First-principles data

When Bi$_2$OSr$_4$ in I4/mmm is calculated with MACE-MPA-0 (machine-learned potential), the unit cell volume (Z = 2) is 448.3 Å³ and the volume per atom is 32.02 Å³.

We ran EAM (force field) on Ag$_7$Al in P-1 and found that its cell volume V (8 atoms) is 135.7 Å³.

We ran PBE+D3 on ordered Mg$_{0.5}$Zn$_{0.5}$O in R-3m and found that its unit cell volume (hexagonal axes) is 116.5 Å³, its number of atoms in the cell is 12 and its volume per atom is 9.712 Å³.

We ran DFT-PBEsol on Au$_3$BiIn in P2/m and found that its cell volume (Z = 2) is 223.1 Å³ and its volume per atom is 22.31 Å³.

When AlGaP$_2$ in Pmn2$_1$ is calculated with PET-OMat-S (machine-learned potential), the conventional cell volume is 167.1 Å³, the number of formula units Z is 2 and the volume per atom is 20.89 Å³.

When LuMgPd$_2$ in P6$_3$/mmc is calculated with DFT (r2SCAN), the unit cell volume is 150.8 Å³, the number of atoms in the cell is 8 and the volume per atom is 18.85 Å³.

When lanthanum scandium oxide in P2$_1$/m is calculated with DFT-PBEsol, the unit-cell volume is 155.8 Å³, the number of formula units Z is 2 and the volume per atom is 15.58 Å³.

We ran DFT-PBEsol on BaIrO$_4$Sr in I4mm (remark: doubtful) and found that its volume of the conventional unit cell is 200.8 Å³, its number of formula units Z is 2 and its volume per atom is 14.34 Å³.

When Al$_2$InSn in Fm-3m is calculated with MS-PBEl, the cell volume V (16 atoms) is 350.0 Å³ and the volume per atom is 21.88 Å³.

We ran SevenNet-0 (machine-learned potential) on C$_2$OZr$_3$ in C2/m and found that its unit cell volume (Z = 4) is 310.0 Å³.

When In$_2$KOP$_2$Rb in I4mm is calculated with DFT (r2SCAN), the volume of the conventional unit cell is 337.2 Å³ and the number of formula units Z is 2.

When Mo$_2$PSi in P4mm is calculated with DFT-PBEsol, the volume of the unit cell (4 atoms) is 54.37 Å³.